At the Boltzmann equation in r2SCAN, with Ti's mass set to 92.9 level, Ti2Nb3Co4CuGe5 in I-4m2 (temperature: 300, mass of: Ti, mass: 92.9) shows a share of the lattice thermal conductivity that is tunnelling between modes at 300 K by the Boltzmann equation in r2SCAN, with one element's mass changed of 1.88 %, a share of the heat-carrying phonons' scattering that is by four-phonon collisions at 300 K by the Boltzmann equation in r2SCAN, with one element's mass changed of 3.5 %, a free path beyond which half of the heat is carried at 300 K by the Boltzmann equation in r2SCAN, with one element's mass changed of 48.3 nm, a lattice thermal conductivity along a at 300 K by the Boltzmann equation in r2SCAN, with one element's mass changed of 20.19 W/(m K), a lattice thermal conductivity along b at 300 K by the Boltzmann equation in r2SCAN, with one element's mass changed of 20.19 W/(m K) and a lattice thermal conductivity along c at 300 K by the Boltzmann equation in r2SCAN, with one element's mass changed of 12.06 W/(m K).